DFT results

PET-OMat-S (machine-learned potential) gives the (010) ordered NbAs0.5P0.5 surface in Imm2 (t_film = 10.2 Å) a surface energy γ of 2.19 J m-2.
DFT (r2SCAN) predicts that AgGa2Pd8 in C2/m has a g(E_F) of 0.47 per eV per atom.
DFT (LDA) gives a nanosheet of 12H-cadmium diiodide in P-3m1 (2-layer) an energy of cleavage of 0.20 J m-2.
r2SCAN with HSE06 band edges predicts that a strontium vacancy in O3Sr2Zn in Pnma (Wyckoff position 4c at (0.22, 0.25, 0.95), growth conditions giving the defect its lowest formation energy) has a formation energy (E_F = E_g/2) of 1.29 eV.
DFT (r2SCAN) gives C2SbSiTi4 in P-6m2 a CIELAB lightness L* of 75, a CIE 1976 a* coordinate of -3, a yellowness (b*) of 7 and a chroma C* of 8.
HSEsol predicts that H2Mg7O16Si4 in C2 has a theoretical direct band gap of 6.48 eV.
r2SCAN with HSE06 band edges gives a molybdenum substitutional on vanadium in Ba5FO12V3 apatite a number of unpaired electrons per defect of charge +1 of 0.00 and a number of unpaired electrons per defect of charge 0 of 1.
DFT (r2SCAN) predicts that dhcp yttrium in P63/mmc has a wavelength at the reflectance minimum of 460 nm and a R at the reflectance dip of 49 %.
r2SCAN+U predicts that MnO6Sr2U in P21/c has an rms vibrational amplitude of Sr in the a direction at 298 K of 0.088 Å, a square root of the b-axis mean-square displacement of Sr at 298 K of 0.090 Å, a u_rms,∥c(Sr, 298 K) of 0.089 Å, an rms vibrational amplitude of Mn in the a direction at 298 K of 0.077 Å, a square root of the b-axis mean-square displacement of Mn at 298 K of 0.076 Å and a u_rms,∥c(Mn, 298 K) of 0.075 Å.
DFT (r2SCAN) gives ScCu2 in I4/mmm an electron–phonon mass-enhancement parameter λ of 0.23, a relative contribution of the three lowest phonon branches to λ of 50 %, a superconducting critical temperature T_c of 0.00 K, a superconducting Tc from anisotropic theory of 0.00 K, a phonon-enhanced Sommerfeld coefficient of 3.2 mJ/(K² mol of formula units) and a D(E_F) including both spins of 0.37 per eV per atom.
DFT (r2SCAN) predicts that La3InGa2 in P4/mmm has an intraband plasma frequency of 3.31 eV, an rms electron group velocity at E_F of 5.26 ×10⁵ m/s, a ρ_0 × λ of 29.1 ×10⁻¹⁶ Ω m², a lowest free-carrier plasma energy of 2.84 eV, a highest plasma frequency ω_p in any direction of 3.52 eV and a ρ × λ (best axis) of 24.1 ×10⁻¹⁶ Ω m².
r2SCAN+rVV10 gives B2Cl8KTl in R-3 an atomic volume of 25.0 Å3/atom.
hybrid DFT (HSE06) gives a silicon-on-nitrogen antisite in α-trisilicon tetranitride in P31c (Wyckoff position 2a (0, 0, 0.29)) (remark: further charges may be stable) a luminescence band width at 300 K for capture of a hole by the defect with charge -1 of 0.64 eV.
DFT (r2SCAN) gives CrCuS4V in Imma a magnetisation μ_0M of 0.39 T and a spin polarisation at the Fermi level of 81 %.
r2SCAN+rVV10 gives Cl6NaRb2Tl in P21/c an EFG V_zz (Rb) of 1.68 ×10²¹ V/m², an electric field gradient asymmetry η at the rubidium nucleus of 0.58, a magnitude of the Rb quadrupole coupling constant of 5.41 MHz, a highest ν_NQR(Rb) of 2.85 MHz, an EFG V_zz (Na) of -0.089 ×10²¹ V/m² and an electric field gradient asymmetry η at the sodium nucleus of 0.65.
DFT (r2SCAN) predicts that NdPtSn in P-62m has a shortest Pt–Sn distance of 2.82 Å and a shortest Nd–Pt distance of 3.09 Å.